Computed values

| crystal | functional | result |
|---|---|---|
| film of Ga2Se3(010) on BaO(100) | r2SCAN+rVV10 with HSE06 band edges | hole barrier from Ga2Se3 into BaO 0.816 eV; electron barrier from BaO into Ga2Se3 -0.355 eV |
| film of BeO(11-20) on Te2O5(10-1), lattice match 3 | r2SCAN+rVV10 with HSE06 band edges | hole barrier from BeO into Te2O5 0.222 eV; electron barrier from Te2O5 into BeO 6.48 eV |
| Fm-3m ZrO2(110) on I41/a SrWO4(101) | r2SCAN+rVV10 with HSE06 band edges | hole barrier from ZrO2 into SrWO4 1.21 eV; electron barrier from SrWO4 into ZrO2 0.255 eV |
| film of Ag2SiS3(10-1) on trigonal La2O3(0001) | r2SCAN+rVV10 with HSE06 band edges | hole barrier from Ag2SiS3 into La2O3 0.89 eV; electron barrier from La2O3 into Ag2SiS3 -1.88 eV |
| film of tetragonal GeO2(110) on AlGaAs2(100) [zincblende (110)] | r2SCAN+rVV10 with HSE06 band edges | hole barrier from GeO2 into AlGaAs2 -2.41 eV; electron barrier from AlGaAs2 into GeO2 -0.41 eV |
| film of Si(100) on rhombohedral MoS2(0001) | r2SCAN+rVV10 with HSE06 band edges | hole barrier from Si into MoS2 0.25 eV; electron barrier from MoS2 into Si -0.04 eV |
| R-3 ZnSnF6(01-12) on P63mc GaN(11-20) | r2SCAN+rVV10 with HSE06 band edges | hole barrier from ZnSnF6 into GaN -2.51 eV; electron barrier from GaN into ZnSnF6 0.619 eV |
| film of ZnGa2O4(110) on AlSb(110) | r2SCAN+rVV10 with HSE06 band edges | hole barrier from ZnGa2O4 into AlSb -3.49 eV; electron barrier from AlSb into ZnGa2O4 -0.62 eV |